First-principles data

Crystal & Symmetry & Method & Remark & Result \\
\hline
rhombohedral InLaSe$_3$ & #160 & PET-OMAD-S+D3(BJ) (machine-learned potential) & - & cell volume (hexagonal axes, 15 atoms) 431.1 Å³; volume per atom 28.74 Å³ \\
PbGeSi4 & Imm2 & DFT-LDA & - & cell volume 271.8 Å³; number of formula units Z 2 \\
orthorhombic WBaC$_2$ & #64 & r2SCAN+rVV10 & - & cell volume (32 atoms) 632.6 Å³ \\
rhombohedral NiCoRu$_2$Si$_8$ & #160 & SevenNet-l3i5 (machine-learned potential) & - & cell volume (hexagonal axes, Z = 3) 501.3 Å³ \\
orthorhombic KClO$_4$ & - & revPBE & - & cell volume (24 atoms) 443.5 Å³ \\
orthorhombic Ir$_2$InYO$_7$ & #74 & SevenNet-l3i5 (machine-learned potential) & - & cell volume (44 atoms) 529.5 Å³ \\
CaZn5Ga7 & Imm2 & r2SCAN meta-GGA & - & cell volume 444.6 Å³; number of atoms in the cell 26 \\
CoNiO2 & P2/m & PET-OMat-S (machine-learned potential) & doubtful & cell volume 38.55 Å³; number of formula units Z 1; volume per atom 9.637 Å³ \\
tetragonal LaCaSeS & #99 & HSE06 hybrid DFT & - & cell volume (Z = 2) 206.5 Å³ \\
cubic NiMnAs & #216 & r2SCAN meta-GGA & - & cell volume (Z = 4) 176.3 Å³ \\
monoclinic WTa$_2$Ge$_3$Si$_3$ & #5 & r2SCAN+D3(BJ) & - & cell volume (18 atoms) 263.6 Å³ \\
orthorhombic AgY & #63 & r2SCAN meta-GGA & - & cell volume (Z = 4) 197.1 Å³ \\
monoclinic La$_3$SiTe$_2$ & #15 & r2SCAN+rVV10 & - & cell volume 786.0 Å³; number of atoms in the cell 24; volume per atom 32.75 Å³ \\
monoclinic NiCoSi$_2$ & #4 & SevenNet-0 (machine-learned potential) & - & cell volume (Z = 2) 89.21 Å³ \\
PdSiTe2 & I-42d & r2SCAN meta-GGA & - & cell volume 439.7 Å³; number of formula units Z 4; volume per atom 27.48 Å³ \\
Pd6Ge2Si & P-6 & DFT-LDA & - & cell volume (Z = 1) 127.8 Å³ \\
GeV2O6 & P-1 & HSE06 hybrid DFT & - & cell volume 92.97 Å³; number of formula units Z 1; volume per atom 10.33 Å³ \\
cubic MgO & #225 & r2SCAN meta-GGA & - & cell volume 73.84 Å³; number of atoms in the cell 8; volume per atom 9.230 Å³ \\
tetragonal Li$_2$ClF & #123 & DFT (PBEsol) & - & cell volume 50.62 Å³; number of formula units Z 1; volume per atom 12.65 Å³ \\
B-site ordered inverse spinel Fe$_2$NiO$_4$ & #91 & r2SCAN+U & - & cell volume 291.8 Å³; number of formula units Z 4 \\
WC-type VN & - & r2SCAN meta-GGA & - & cell volume (Z = 1) 16.97 Å³ \\
TlSe-type InGaSe2 & I4/mcm & PET-OMAD-S (machine-learned potential) & - & cell volume 394.6 Å³; number of formula units Z 4 \\
rhombohedral COTe & #160 & r2SCAN+rVV10 & - & cell volume (hexagonal axes) 236.9 Å³; number of formula units Z 3 \\
trigonal InScTe$_2$ & #164 & DFT (PBEsol) & - & cell volume 118.6 Å³; number of atoms in the cell 4 \\